- Pt2Er2O7 [Fd-3m]: r2SCAN elastic shear modulus 108 GPa, Young modulus 277 GPa
- SnZnAg3 [P2_1/m]: r2SCAN calculated electronic band gap Eg with SOC included 0.00 eV
- CdO [I4/mcm]: rev-vdW-DF2 (remark: doubtful: it includes the strain energy of another functional's geometry) formation enthalpy -1.06 eV/atom; vs experiment: CdO (Fm-3m): formation enthalpy -256.1 kJ/mol, or -1.327 eV/atom (298 K)
- YSi2TaO8 [I-4m2]: r2SCAN theoretical density 5.707 g/cm3, average nearest-neighbour interatomic distance 1.715 Å, length of lattice vector a 6.671 Å, unit cell dimension c 5.938 Å, mean bond length between the Si site and its 4 nearest neighbours 1.628 Å
- cubic KMgF3(110) on top of rhombohedral LaAlO3(10-14), lattice match 2: r2SCAN+rVV10 interface separation energy 2.56 J/m2, d_min (film–substrate) 1.91 Å, dipole-induced potential shift at the interface 0.0196 eV
- Au3Ga2Bi2 [C2/m]: r2SCAN unsigned quadrupole coupling constant (QCC) of Bi 229 MHz, frequency of the uppermost Bi NQR line 36.9 MHz
- Ni3Cs8O8 [C2/m]: r2SCAN+U+rVV10 shifted to the HSE06 gap calculated optical absorption onset relative to Eg 0.02 eV, absorption threshold for vertical transitions at α = 10 μm⁻¹ 3.58 eV, α at 589 nm (direct transitions only) 0.00 per μm, ideal solar conversion efficiency of a 0.5 micron thick PV cell without phonon-assisted absorption 5.6 %
- Ni6Sr2B [Fm-3m]: r2SCAN ε2^inter(0.5 eV) 12, ε2^inter(0.75 eV) 32, ε2^inter(1 eV) 52, ε2^inter(1.25 eV) 36, ε2^inter(1.5 eV) 14, ε2^inter(2 eV) 14
- BiMg2BaSb [P3m1]: r2SCAN+rVV10 isochoric specific heat capacity (298 K) 0.231 J/(g K)
- AlCuBi2S5 [Cmc2_1]: r2SCAN shifted to the HSE06 gap calculated optical absorption onset relative to Eg 0.23 eV, absorption threshold for vertical transitions at α = 10 μm⁻¹ 2.69 eV, α at 589 nm (direct transitions only) 1.3 per μm, ideal solar conversion efficiency of a 0.5 micron thick PV cell without phonon-assisted absorption 22.0 %
- IrRh2Fe2Y2B4 [Fmmm]: r2SCAN + spin-orbit coupling orbital moment of Fe for a-axis magnetisation 0.014 μ_B, orbital magnetic moment of iron with spins along c 0.025 μ_B
- black P [Cmce]: HSE06 + spin-orbit coupling intrinsic carrier concentration at 300 K 1.6e+15 per cm³, intrinsic carrier concentration at 600 K 2.8e+17 per cm³, intrinsic carrier concentration at 900 K 2.4e+18 per cm³
- Ti3Ta [Cmcm]: r2SCAN average net Bader charge per Ti atom 0.57 e, average net Bader charge per Ta atom -1.70 e
- BaRhPdBi2 [P21/m]: r2SCAN+rVV10 theoretical density 10.1 g/cm3
- InAlPSb [P3m1], (11-20) surface, 6.4 Å film: LAK calculated bandgap 1.15 eV
- K3PoF [Pm-3m]: r2SCAN+rVV10 formation enthalpy -1.89 eV/atom
- HfZrTiRh [Imm2]: r2SCAN Fermi-level DOS projected onto Hf 5d orbitals (per eV per Hf atom) 0.52, Fermi-level DOS projected onto Zr 4d orbitals (per eV per Zr atom) 0.80, Fermi-level DOS projected onto Ti 3d orbitals (per eV per Ti atom) 0.86, Fermi-level DOS projected onto Rh 4d orbitals (per eV per Rh atom) 0.35
- Pd(111) on scheelite-structured HfGeO4(001): r2SCAN+rVV10 with HSE06 band edges ΦBn 2.47 eV
- SnNi2Zr2 [Cmmm]: r2SCAN average net Bader charge per Zr atom 1.49 e, average net Bader charge per Ni atom -1.10 e, average net Bader charge per Sn atom -0.77 e
- Nb2PdSi2 [Immm], +0.75% uniaxial strain along [100]: r2SCAN softest optical mode frequency at q = 0 (negative if unstable) 110.2 1/cm
- zinc-blende ZnSe: rev-vdW-DF2 formation enthalpy -0.69 eV/atom; vs experiment: formation enthalpy -0.8447 eV/atom (298 K)
- CaSr2O3 [Fddd]: r2SCAN ΔE_hull 26 meV atom⁻¹, cohesion energy 5.40 eV/atom, theoretical density 4.55 g/cm3
- ordered Hg0.5Zn0.5S [Pmn2_1], La replacing Hg (La(Hg)): HSE06 ε(1+/0) − Ev 1.48 eV, Ec − ε(1+/0) 0.01 eV
- UI2F [R3m]: r2SCAN+rVV10 saturation magnetic polarisation Js 0.29 T
- BaTa2O11P2 [R-3m], hole carriers: r2SCAN + spin-orbit coupling thermopower at 300 K for a doping level of 1e+18 cm⁻³ 744 μV/K, thermopower at 300 K for a doping level of 1e+19 cm⁻³ 546 μV/K, thermopower at 300 K for a doping level of 1e+20 cm⁻³ 348 μV/K, thermopower at 300 K for a doping level of 1e+21 cm⁻³ 150 μV/K
- (0001) Ni3Gd surface [R-3m], top layer half a layer of Ni, then Gd: r2SCAN surface energy γ 1.55 J/m2
- CH10AlFN2O6P2 [Cmcm], H vacancy (V(H)), 8f (0, 0.52, 0.63): r2SCAN+rVV10 with HSE06 band edges unpaired-electron count n_unp at a net charge of +1 0.00, unpaired-electron count n_unp at a net charge of 0 1, unpaired-electron count n_unp at a net charge of -1 0.00
- PdFeSe4 [P-1]: r2SCAN theoretical density 7.352 g/cm3, average nearest-neighbour interatomic distance 2.417 Å, length of lattice vector a 8.440 Å, b-axis lattice constant 8.475 Å, unit cell dimension c 8.487 Å
- TmBa2SbO6 [Fm-3m]: r2SCAN shortest Sb–O bond length 1.99 Å, shortest Tm–O bond length 2.19 Å, shortest Ba–O bond length 2.96 Å
- Mg3HfPd4 [P4/mmm], (110) surface, 6.9 Å film: PBEsol surface energy γ 1.34 J/m2
- Zn11CoZr [C2/m]: r2SCAN + spin-orbit coupling μ_orb of Co (spins ∥ b) 0.088 μ_B
- amorphous Co73Nb16Fe6Si5 alloy (at.%): r2SCAN (remark: a learned potential made the glass; some cells are partly ordered) mass per unit volume 8.62 g/cm3